Rb2TbYO4 in P-3m1, No. 164, V_Rb defect, optimal growth conditions for forming the defect
functional: r2SCAN with HSE06 band edges
remark: further charges may be stable
energy of defect formation with the Fermi level at the gap centre: -0.25 eV

glassy 39.4In2O3-42.5SnO2-11Ga2O3-7.1Al2O3 (mol%)
functional: r2SCAN+rVV10
remark: a learned potential made the glass; this method failed its lab check; its conductivities tend to be low
κAF at 100 K: 0.435 W/(m K)
κAF at 150 K: 0.572 W/(m K)
κAF at 200 K: 0.666 W/(m K)
κAF at 250 K: 0.732 W/(m K)
κAF at 400 K: 0.835 W/(m K)
κAF at 500 K: 0.865 W/(m K)

Ni3BAs in C2/m
functional: DFT (r2SCAN)
Fermi-level density of states: 0.36 per eV per atom

cubic ScSe(100)/tetragonal Hf3Ge2(111) interface
functional: r2SCAN+rVV10
interface separation energy: 1.72 J m⁻²
shortest interfacial contact distance: 2.54 Å
work function of ScSe minus that of Hf3Ge2: -0.96 eV

Sc2Zr2BiSb in I4mm
functional: DFT (r2SCAN)
density of states at the Fermi energy including spin-orbit interaction: 1.06 per eV per atom

NiMnTe2 in P21/c
functional: r2SCAN+rVV10
mean atomic volume: 22.6 Å3/atom

C4H14Al2N2O10P2 in P2_1/c, No. 14
functional: r2SCAN+rVV10
lattice vibrational free energy at 50 K: 200 meV/atom
lattice vibrational free energy at 100 K: 199 meV/atom
lattice vibrational free energy at 200 K: 195 meV/atom
lattice vibrational free energy at 298 K: 187 meV/atom
lattice vibrational free energy at 600 K: 143 meV/atom
lattice vibrational free energy at 1000 K: 47 meV/atom

LiC2O2 in C2/m, No. 12, biaxially strained by -1% in the (010) plane
functional: hybrid DFT (HSE06)
lowest zone-center optical phonon frequency (negative if imaginary): 88.69 cm⁻¹

CuMg2InTe4 in I-42m, No. 121
functional: DFT (r2SCAN)
bulk modulus: 42 GPa

Rb2Cu2Cl5 in Pnma, No. 62
functional: hybrid DFT (HSE06)
remark: the magnetic order is undecided
net magnetization: 0.11 Bohr magnetons per atom

MgMoO4 in P-1, No. 2
functional: DFT (r2SCAN)
bulk modulus: 130 GPa

V2BrClF4 in P2/m
functional: r2SCAN+U+rVV10
formation energy: -2.52 eV per atom

MoNi3P2 in Pmc2_1, No. 26
functional: DFT (r2SCAN)
average partial charge on molybdenum by Bader partitioning: 0.85 e
average partial charge on nickel by Bader partitioning: 0.14 e
average partial charge on phosphorus by Bader partitioning: -0.63 e

ordered Ga0.5Al0.5P in R3m, No. 160
functional: DFT (r2SCAN)
average Bader volume of Ga: 14.8 Å^3
average Bader volume of Al: 6.3 Å^3
average Bader volume of P: 30.3 Å^3

La2NiRuO6 in R-3, No. 148
functional: r2SCAN+U
EFG Vzz (La): 9.45 ×10²¹ V/m²
ηQ(La): 0.02
abs(CQ) for La: 47.1 MHz
highest nuclear quadrupole resonance frequency of lanthanum: 10.1 MHz
EFG Vzz (Ni): -0.23 ×10²¹ V/m²
ηQ(Ni): 0.22

Mn4Co3 in R-3, No. 148
functional: DFT (r2SCAN)
elastic stiffness constant C15: 20.5 GPa

Ac4O2S3F2 in P-3m1, No. 164, evaluated at temperature T = 300 K
functional: DFT (r2SCAN)
lattice thermal conductivity along the a axis within a single 100 nm grain: 3.7 W/(m K)
phonon thermal conductivity in the b direction inside one 100 nm grain: 3.7 W/(m K)
lattice thermal conductivity along the c axis within a single 100 nm grain: 1.4 W/(m K)

ordered Ga0.2In0.6Al0.2N in R3m, No. 160, -0.75% [11-20] uniaxial strain
functional: DFT (r2SCAN)
mean atomic volume: 13.6 Å3/atom

CaMg4Pd2 in P4_2/mnm, No. 136
functional: DFT (r2SCAN)
reflectance at 450 nm: 63 %
reflectance at 550 nm: 74 %
reflectance at 633 nm: 77 %
reflectance at 650 nm: 78 %

TaNiB in Cmcm, No. 63
functional: hybrid DFT (HSE06)
density of states within about 0.2 eV of the Fermi energy: 0.235 states/eV per atom

TiTa2Ru in Immm, No. 71
functional: DFT-PBEsol
lowest zone-center optical phonon frequency (negative if imaginary): 144.4 cm⁻¹
electron-phonon coupling strength λ: 0.280
electron mean free path at room temperature: 10.73 nm

KSiB3 in R-3m, No. 166
functional: DD-r2SCANH
calculated bandgap energy: 3.36 eV

Fr5AuH4 in Immm
functional: hybrid DFT (HSE06)
calculated direct band gap: 2.24 eV
calculated energy gap including spin-orbit interaction: 2.16 eV
calculated lowest direct bandgap including spin-orbit interaction: 2.16 eV

Ca2Au6Sb, film with its surfaces parallel to the (10-10) planes, ≈11-Å-thick layer with the outermost Au substituted by Ag, indices in the ordered crystal's lattice basis
functional: HSE12s
E_vac − EF: 3.34 eV

Rb2Sn(IO3)6 in R-3, at 600 K
functional: DFT (r2SCAN)
lattice thermal conductivity along the a axis within a single 100 nm grain: 0.81 W/(m K)
phonon thermal conductivity in the b direction inside one 100 nm grain: 0.81 W/(m K)
lattice thermal conductivity along the c axis within a single 100 nm grain: 0.84 W/(m K)

TaSe2/1L-SnSe junction
functional: r2SCAN+rVV10
unrelaxed work of adhesion: 0.417 J m⁻²
interlayer distance: 3.10 Å
WF of the contact: 5.59 eV
sheet-induced vacuum level shift: -0.710 eV

Zr3Fe in C2/m
functional: DFT (r2SCAN)
interband contribution to ε2 at 0.5 eV: 93
interband contribution to ε2 at 0.75 eV: 60
interband contribution to ε2 at 1 eV: 46
interband contribution to ε2 at 1.25 eV: 35
interband contribution to ε2 at 1.5 eV: 29
interband contribution to ε2 at 2 eV: 25

Ba2AgSbO6 in I4/m
functional: DFT (r2SCAN)
electron effective mass in the ab plane: 2.7 m₀
electron effective mass along c: 3.1 m₀

RbLiPbF6 in P-31c, No. 163
functional: DFT (r2SCAN)
E above hull: 26 meV/atom
E_coh per atom: 3.77 eV per atom
mass per unit volume: 4.34 g cm⁻³
formation energy E_f calculated with spin–orbit coupling (SOC): -2.579 eV per atom

corundum-type In2S3
functional: GW (G0W0 from r2SCAN)
calculated bandgap energy: 1.52 eV
measured: In2S3 (I41/amd): band gap = 2.1 eV

ordered In0.5Ga0.5BN2 in I-42m, No. 121, biaxially strained by +1.6% in the (110) plane
functional: DFT-PBEsol
lowest zone-center optical phonon frequency (negative if imaginary): 198.2 cm⁻¹
direction-averaged lattice contribution to the thermal conductivity at room temperature: 26.74 W/(m K)
average κL at room temperature (isotopically pure): 27.10 W/(m K)

wurtzite BAs in P6_3mc, No. 186
functional: DFT (r2SCAN)
maximum phonon frequency: 727 cm⁻¹
mean phonon frequency: 439 cm⁻¹
Debye temp. (from avg. phonon frequency): 843 K
widest gap in the phonon density of states: 292 cm⁻¹
zero-point vibrational energy: 81.7 meV/atom
isochoric specific heat capacity (298 K): 0.397 J/g·K
measured: BAs (zincblende, F-43m): Debye temperature = 800 K